First-principles data

- AlAgSiTe4 (space group I-4): r2SCAN+rVV10 m_e* in the ab plane 0.59 m₀, electron m* (∥ c) 0.36 m₀